Crystal & Space group & Functional & Result \\
\hline
Ba20Al5Ru7O44 (barium aluminum ruthenium oxide) & Pm, No. 6 & DFT-r2SCAN & unit cell volume 1199 Å³; number of atoms in the cell 76 \\
Zr2Tc3Si4 (zirconium technetium silicide) & P21/c, No. 14 & DFT-r2SCAN & unit cell volume (18 atoms) 270.9 Å³ \\
AgTl4AlSe8 (silver thallium aluminum selenide) & P-42m, No. 111 & DFT-HSE06 & unit cell volume 417.1 Å³; number of formula units Z 1 \\
Rb3CuC4 (rubidium copper carbide) & I4/mmm, No. 139 & DFT-HSE06 & unit cell volume 479.8 Å³; number of atoms in the cell 16 \\
intermetallic SrPd2Sn & C2/m, No. 12 & DFT-PBEsol & unit cell volume 186.5 Å³; number of atoms in the cell 8 \\
intermetallic SrZnIn3 & Fmm2, No. 42 & DFT-HSE06 & unit cell volume (Z = 4) 526.2 Å³ \\
Li3In2 & R-3m & LAK & unit cell volume (hexagonal axes, 15 atoms) 299.7 Å³ \\
Li5Ni3N3 & P-62m & DFT-r2SCAN & unit cell volume (Z = 1) 125.1 Å³ \\